Calculated properties

crystal  space group  case  functional  remark  result
Hf2NbAl  P4/mmm  neutral Nb-on-Al antisite, 32-atom cell, from the pure elements  r2SCAN meta-GGA  -  energy of formation 1.66 eV
Ti₂PdPtGe₂  Pm, monoclinic  -  r2SCAN meta-GGA  -  mean Bader charge on titanium atoms 1.56 e; mean Bader charge on palladium atoms -1.24 e; mean Bader charge on platinum atoms -1.64 e; mean Bader charge on germanium atoms -0.12 e
Y3Au4Al2  C2/m  -  r2SCAN meta-GGA  -  shortest Au–Al distance 2.56 Å; shortest Y–Au distance 2.99 Å
double perovskite Ba₂InNbO₆  -  Ba vacancy (V_Ba), at the defect's most favorable μ limit  r²SCAN with HSE06 band edges  further charges may be stable  formation energy at the VBM for charge state +2 3.30 eV; formation energy at the VBM for charge state 0 4.32 eV; formation energy at the VBM for charge state -1 4.80 eV; formation energy at the VBM for charge state -2 5.52 eV
MgPt₅Al₂  I4/mmm, tetragonal  -  DFT (PBEsol)  -  formation enthalpy -0.86 eV per atom
BaSrO2  P4/mmm  electrons  HSE06 + spin-orbit coupling  -  largest ratio of power factor to scattering time at 300 K 10 ×10¹⁰ W/(m K² s); largest ratio of power factor to scattering time at 600 K 30 ×10¹⁰ W/(m K² s); largest ratio of power factor to scattering time at 900 K 54 ×10¹⁰ W/(m K² s)
CsYBe₂F₈  R32, rhombohedral  -  r2SCAN meta-GGA  -  shortest Be–F distance 1.48 Å; shortest Y–F distance 2.18 Å; shortest Cs–F distance 3.06 Å
RuPd₁₂Pt₃  P4/mmm, tetragonal  -  r2SCAN meta-GGA  -  unscreened plasma frequency 5.15 eV; root-mean-square Fermi velocity 3.48 ×10⁵ m/s; ρ·λ 8.49 ×10⁻¹⁶ Ω m²; lowest Drude plasma frequency 4.68 eV; highest plasma frequency ωp in any direction 5.38 eV; product of bulk resistivity and mean free path (ρ0λ) along the optimal axis 7.83 ×10⁻¹⁶ Ω m²
YSc₂AuO  P4/mmm, tetragonal  -  r2SCAN meta-GGA  -  electronic density of states at the Fermi level N(EF) 0.72 per eV per atom
Ag₁₀W₃O₁₄  P2, monoclinic  -  r2SCAN meta-GGA  -  crystallographic density Dx 7.45 g cm⁻³; energy above the convex hull of competing phases 44 meV atom⁻¹; cohesive energy per atom 4.51 eV per atom
MgAl₅  P6̄m2, hexagonal  -  r2SCAN meta-GGA  -  R(450 nm) 93 %; R(550 nm) 93 %; R(633 nm) 92 %; R(650 nm) 92 %
Rb₂TeO₃  C2/m, monoclinic  -  HSE06 hybrid DFT  -  calculated bandgap 4.78 eV
B₄AlSb₃As₂  Imm2, orthorhombic  -  PET-MAD-S 1.6 (machine-learned potential)  -  formation enthalpy 0.23 eV per atom
NaCd₃  Fm3̄m, cubic  -  r²SCAN+rVV10  -  mean atomic volume 21.5 Å3/atom
FePt₄  C2, monoclinic  -  r2SCAN meta-GGA  -  shortest Fe–Pt distance 2.67 Å
SrAg₅Ga₇  Imm2, orthorhombic  -  r2SCAN meta-GGA  -  interband part of Im ε(ω) at a photon energy of 0.5 eV 123; interband part of Im ε(ω) at a photon energy of 0.75 eV 89; interband part of Im ε(ω) at a photon energy of 1 eV 72; interband part of Im ε(ω) at a photon energy of 1.25 eV 48; interband part of Im ε(ω) at a photon energy of 1.5 eV 40; interband part of Im ε(ω) at a photon energy of 2 eV 24